When Fe7(AsO4)6 (P-1) is calculated with r2SCAN+U shifted to the HSE06 gap, the RI at 589 nm (vibration direction 39° from a) is 1.97, the principal refractive index at 589 nm (15° from b) is 2.02 and the refractive index at 589 nm at 33° to the c axis is 2.04.
We ran r2SCAN+rVV10 shifted to the HSE06 gap on C12H9ClN2O4 (P-1) and found that its principal refractive index at 589 nm (27° from b) is 1.56, its refractive index at 589 nm at 33° to the c axis is 2.02 and its RI at 589 nm (vibration direction 38° from a) is 2.29.
When C14H13Cl2NO2S (P-1) is calculated with r2SCAN+rVV10 shifted to the HSE06 gap, the refractive index at 589 nm at 32° to the c axis is 1.63, the principal refractive index at 589 nm (36° from b) is 1.88 and the refractive index n for 589 nm light polarised nearly normal to the b–c plane is 1.98.
When C6H5Cl3Se (P-1) is calculated with r2SCAN+rVV10 shifted to the HSE06 gap, the principal refractive index at 589 nm (4° from b) is 2.12, the refractive index n for 589 nm light polarised nearly normal to the b–c plane is 2.17 and the refractive index at 589 nm nearly normal to the ab plane is 2.23.
When CoMn2SiO4 (Cm) is calculated with r2SCAN+U shifted to the HSE06 gap, the RI at 589 nm (vibration direction 4° from a) is 2.03, the refractive index along the b axis at 589 nm is 2.56 and the refractive index at 589 nm nearly normal to the ab plane is 2.90.
We ran r2SCAN+U shifted to the HSE06 gap on K2CrCl5·H2O (Pnma) and found that its index of refraction along a at a wavelength of 589 nm is 1.70, its refractive index along the b axis at 589 nm is 1.75 and its index of refraction along c at a wavelength of 589 nm is 1.73.
We ran r2SCAN+rVV10 shifted to the HSE06 gap on SrCa2Bi2 (P-3m1) and found that its ordinary refractive index at 589 nm is 4.20 and its index of refraction along c at a wavelength of 589 nm is 4.36.
When LiZnPSe4 (I-4) is calculated with r2SCAN+rVV10 shifted to the HSE06 gap, the ordinary refractive index at 589 nm is 2.58 and the index of refraction along c at a wavelength of 589 nm is 2.46.
When MgTiPd2Sb2 (I-42d) is calculated with r2SCAN shifted to the HSE06 gap, the ordinary refractive index at 589 nm is 4.54 and the index of refraction along c at a wavelength of 589 nm is 3.94.
We ran r2SCAN+rVV10 shifted to the HSE06 gap on C18H14O (P21) and found that its refractive index at 589 nm normal to the ab plane is 1.85, its refractive index along the b axis at 589 nm is 1.95 and its index of refraction along a at a wavelength of 589 nm is 2.05.
When Na2BiScS4 (P2/m) is calculated with r2SCAN shifted to the HSE06 gap, the refractive index at 589 nm nearly normal to the ab plane is 2.52, the refractive index along the b axis at 589 nm is 2.82 and the RI at 589 nm (vibration direction 4° from a) is 2.91.
We ran r2SCAN+rVV10 shifted to the HSE06 gap on Rb2SiSe2S (C2/m) and found that its refractive index along the b axis at 589 nm is 1.92, its refractive index at 589 nm at 60° to the c axis is 2.06 and its RI at 589 nm (vibration direction 25° from a) is 2.10.
When PbTi3O7 (P2_1/m) is calculated with r2SCAN shifted to the HSE06 gap, the refractive index at 589 nm normal to the ab plane is 2.39, the refractive index along the b axis at 589 nm is 2.42 and the index of refraction along a at a wavelength of 589 nm is 2.47.
We ran r2SCAN shifted to the HSE06 gap on CaCrO4 (Cmcm) and found that its index of refraction along a at a wavelength of 589 nm is 2.03, its refractive index along the b axis at 589 nm is 2.00 and its index of refraction along c at a wavelength of 589 nm is 2.05.
When LaInO3 (P6_3/mmc) is calculated with r2SCAN shifted to the HSE06 gap, the ordinary refractive index at 589 nm is 2.03 and the index of refraction along c at a wavelength of 589 nm is 2.00.
We ran r2SCAN+rVV10 shifted to the HSE06 gap on C12H32O22Yb2 (P-1) and found that its RI at 589 nm (vibration direction 20° from a) is 1.51, its refractive index at 589 nm at 41° to the c axis is 1.52 and its principal refractive index at 589 nm (46° from b) is 1.54.
We ran r2SCAN+rVV10 shifted to the HSE06 gap on C12H14O3 (P-1) and found that its refractive index at 589 nm at 52° to the c axis is 1.61, its RI at 589 nm (vibration direction 33° from a) is 1.66 and its refractive index at 589 nm nearly normal to the ac plane is 1.68.
We ran r2SCAN+U+rVV10 shifted to the HSE06 gap on WMo2Br12 (P-31m) and found that its ordinary refractive index at 589 nm is 2.38 and its index of refraction along c at a wavelength of 589 nm is 2.58.
When LiAlPo2 (I-42d) is calculated with r2SCAN+rVV10 shifted to the HSE06 gap, the ordinary refractive index at 589 nm is 3.00 and the index of refraction along c at a wavelength of 589 nm is 3.14.
When BiMg2ScO6 (R3) is calculated with r2SCAN shifted to the HSE06 gap, the ordinary refractive index at 589 nm is 2.12 and the index of refraction along c at a wavelength of 589 nm is 2.07.
When Bi3TiSbO9 (P2_1) is calculated with r2SCAN shifted to the HSE06 gap+SOC, the index of refraction along c at a wavelength of 589 nm is 2.38, the refractive index along the b axis at 589 nm is 2.40 and the refractive index at 589 nm normal to the bc plane is 2.43.
When ICl2 (P1) is calculated with r2SCAN+rVV10 shifted to the HSE06 gap, the RI at 589 nm (vibration direction 13° from a) is 1.98, the principal refractive index at 589 nm (18° from b) is 2.44 and the refractive index at 589 nm at 21° to the c axis is 2.79.
We ran r2SCAN+rVV10 shifted to the HSE06 gap on C8H16N2O2 (P2_1/c) and found that its refractive index at 589 nm at 42° to the c axis is 1.57, its refractive index along the b axis at 589 nm is 1.58 and its RI at 589 nm (vibration direction 18° from a) is 1.66.
When Pr3OsO7 (Cmcm) is calculated with r2SCAN shifted to the HSE06 gap, the index of refraction along a at a wavelength of 589 nm is 2.28, the refractive index along the b axis at 589 nm is 2.28 and the index of refraction along c at a wavelength of 589 nm is 2.46.